{"formula": "AgTeSe₂", "sg": "I4/mmm, No. 139", "xc": "MACE-MPA-0 (machine-learned potential)", "cell volume [Å³]": 191.9, "number of formula units Z": 2}
{"formula": "rubidium telluride (Rb₂Te)", "sg": "P3̄m1, No. 164", "xc": "r²SCAN+rVV10", "unit cell volume (3 atoms) [Å³]": 130.7}
{"formula": "K3NaAg2SbBi", "sg": "Imm2", "xc": "HSE", "unit cell volume (32 atoms) [Å³]": 1080}
{"formula": "Au₂Pd₂SnSb", "sg": "R3m, No. 160", "xc": "LDA", "volume of the unit cell (hexagonal axes) [Å³]": 360.3, "number of formula units Z": 3}
{"formula": "CaCu₂S₂", "sg": "P3̄m1, No. 164", "xc": "r²SCAN+rVV10", "volume of the unit cell [Å³]": 84.35, "number of atoms in the cell": 5}
{"formula": "Co₄Ga₃Ge", "sg": "P4/mmm, No. 123", "xc": "PET-OMat-S (machine-learned potential)", "unit-cell volume [Å³]": 96.81, "number of formula units Z": 1}
{"formula": "BaZn₂GaP", "sg": "I4mm, No. 107", "xc": "r²SCAN", "unit-cell volume (10 atoms) [Å³]": 208.9}
{"formula": "CaMg₃Se₄", "sg": "Cm, No. 8", "xc": "r²SCAN", "unit cell volume (16 atoms) [Å³]": 454.0, "volume per atom [Å³]": 28.38}
{"formula": "ScIn2Se4", "sg": "R-3m", "xc": "vdW-DF-cx", "unit cell volume (hexagonal axes, 21 atoms) [Å³]": 568.5}
{"formula": "ScCo2Zn10", "sg": "Cmcm", "xc": "r²SCAN", "conventional cell volume (52 atoms) [Å³]": 732.7}
{"formula": "nickel metaborate (NiB₂O₄)", "sg": "C2/c, No. 15", "xc": "r²SCAN+U", "unit cell volume [Å³]": 214.8, "number of formula units Z": 4, "volume per atom [Å³]": 7.670}
{"formula": "BaSrAlNbO₆", "sg": "F4̄3m, No. 216", "xc": "LDA", "unit cell volume [Å³]": 472.4, "number of formula units Z": 4}
{"formula": "RbCl₂F", "sg": "P4/mmm, No. 123", "xc": "PET-MAD-S 1.6+D3(BJ) (machine-learned potential)", "volume of the unit cell (Z = 1) [Å³]": 105.5}
{"formula": "Pt2MnAl", "sg": "P4/mmm", "xc": "r²SCAN", "unit cell volume [Å³]": 58.00, "number of atoms in the cell": 4}
{"formula": "BaSe2", "sg": "I4/mmm", "xc": "LDA", "conventional cell volume [Å³]": 182.2, "number of formula units Z": 2, "volume per atom [Å³]": 30.36}
{"formula": "C₁₄H₁₆CuN₈O₁₀", "sg": "P1̄, No. 2", "xc": "r²SCAN+rVV10", "unit cell volume (49 atoms) [Å³]": 450.8}
{"formula": "MnI2·2H2O", "sg": "Imm2", "xc": "r²SCAN+rVV10", "unit-cell volume [Å³]": 313.0, "number of formula units Z": 2}
{"formula": "ScMgPt₂Al", "sg": "I4̄m2, No. 119", "xc": "LDA", "conventional cell volume (10 atoms) [Å³]": 172.0}
{"formula": "RhNi₂Mg₃", "sg": "P4/mmm, No. 123", "xc": "GGA-PBEsol", "unit cell volume (6 atoms) [Å³]": 83.87}
{"formula": "NbW₃Se₇Te", "sg": "P3m1, No. 156", "xc": "HSE06+D3(BJ)", "unit-cell volume [Å³]": 236.4, "number of atoms in the cell": 12, "volume per atom [Å³]": 19.70}
{"formula": "CsRbTcF₆", "sg": "P3̄1c, No. 163", "xc": "r²SCAN", "unit cell volume (Z = 2) [Å³]": 396.7}
{"formula": "CdZnTe₂", "sg": "P4̄m2, No. 115", "xc": "GGA-PBE", "volume of the unit cell [Å³]": 132.0, "number of formula units Z": 1}
{"formula": "In₃Ga₂AlP₆", "sg": "P3m1, No. 156", "xc": "GGA-PBEsol", "volume of the conventional unit cell (12 atoms) [Å³]": 273.0}
{"formula": "Mg₃ZnS₄", "sg": "Cmmm, No. 65", "xc": "SevenNet-0 (machine-learned potential)", "unit cell volume [Å³]": 280.5, "number of formula units Z": 2}